{"formula": "monoclinic O2Zr", "case": "Mg(Zr)-Sc(Zr)", "xc": "r2SCAN", "lowest calculated energy vs. the NN pair (charge -3, separation 4.56 Å) [eV]": -0.07}